First-principles data

FeMnTaGe (F4̄3m) | r2SCAN (remark: signs depend on the cell's orientation) | Pockels coefficient (r41): -0.14 pm/V
VNaO₂F₂ (P2₁) | r2SCAN (remark: signs depend on the cell's orientation) | Pockels coefficient (r22): 63.8 pm/V | Pockels coefficient (r12): 5.50 pm/V | Pockels coefficient (r61): 1.70 pm/V | Pockels coefficient (r52): -1.68 pm/V | Pockels coefficient (r32): 1.24 pm/V | Pockels coefficient (r43): -1.23 pm/V
Ga₂Li₂GeS₆ (Fdd2) | r2SCAN (remark: signs depend on the cell's orientation) | Pockels coefficient (r51): -2.35 pm/V | Pockels coefficient (r33): 1.17 pm/V | Pockels coefficient (r13): -1.12 pm/V | Pockels coefficient (r23): 0.51 pm/V | Pockels coefficient (r42): 0.45 pm/V
ZrMgSr₂S₅ (Cmc2₁) | r2SCAN (remark: signs depend on the cell's orientation) | Pockels coefficient (r51): 4.60 pm/V | Pockels coefficient (r33): 2.63 pm/V | Pockels coefficient (r23): 1.48 pm/V | Pockels coefficient (r13): 0.84 pm/V | Pockels coefficient (r42): 0.20 pm/V
Al₄Y₄O₁₁ (P1) | r2SCAN (remark: signs depend on the cell's orientation) | Pockels coefficient (r32): 0.68 pm/V | Pockels coefficient (r63): -0.64 pm/V | Pockels coefficient (r52): -0.62 pm/V | Pockels coefficient (r42): -0.47 pm/V | Pockels coefficient (r53): -0.42 pm/V | Pockels coefficient (r41): -0.41 pm/V
zirconium(IV) selenide (P6₃mc) | r2SCAN and r2SCAN+rVV10 (remark: signs depend on the cell's orientation) | Pockels coefficient (r33): 3.75 pm/V | Pockels coefficient (r51): -1.80 pm/V | Pockels coefficient (r13): -0.01 pm/V
BeSiAsP (I212121) | r2SCAN (remark: signs depend on the cell's orientation) | Pockels coefficient (r63): -0.87 pm/V | Pockels coefficient (r41): -0.84 pm/V | Pockels coefficient (r52): -0.79 pm/V
WScN₃ (R3c) | r2SCAN (remark: signs depend on the cell's orientation) | Pockels coefficient (r33): 13.7 pm/V | Pockels coefficient (r51): 9.64 pm/V | Pockels coefficient (r13): 3.49 pm/V | Pockels coefficient (r22): 0.39 pm/V
CuGeON (Pmc2₁) | r2SCAN (remark: signs depend on the cell's orientation) | Pockels coefficient (r23): 1.21 pm/V | Pockels coefficient (r33): -1.20 pm/V | Pockels coefficient (r42): 0.55 pm/V | Pockels coefficient (r51): 0.36 pm/V | Pockels coefficient (r13): 0.26 pm/V
V₅Rb₃O₁₄ (P31m) | r2SCAN (remark: signs depend on the cell's orientation) | Pockels coefficient (r51): 14.7 pm/V | Pockels coefficient (r13): 3.81 pm/V | Pockels coefficient (r11): -2.35 pm/V | Pockels coefficient (r33): -1.45 pm/V
C₅H₈LiNO₄ (P1) | r2SCAN and r2SCAN+rVV10 (remark: signs depend on the cell's orientation) | Pockels coefficient (r52): 0.56 pm/V | Pockels coefficient (r61): -0.50 pm/V | Pockels coefficient (r41): 0.48 pm/V | Pockels coefficient (r62): 0.47 pm/V | Pockels coefficient (r43): 0.44 pm/V | Pockels coefficient (r53): 0.38 pm/V
GaZnAgS₃ (Cm) | r2SCAN (remark: signs depend on the cell's orientation) | Pockels coefficient (r42): 1.07 pm/V | Pockels coefficient (r23): 0.66 pm/V | Pockels coefficient (r62): -0.42 pm/V | Pockels coefficient (r21): -0.30 pm/V
beta-digallium triselenide | r2SCAN (remark: signs depend on the cell's orientation) | Pockels coefficient (r33): -8.10 pm/V | Pockels coefficient (r21): -3.86 pm/V | Pockels coefficient (r62): -3.74 pm/V | Pockels coefficient (r23): 3.61 pm/V | Pockels coefficient (r11): 3.12 pm/V | Pockels coefficient (r42): 2.91 pm/V
Ga₃Li₄Si₃O₁₂Cl sodalite | r2SCAN (remark: signs depend on the cell's orientation) | Pockels coefficient (r41): -0.64 pm/V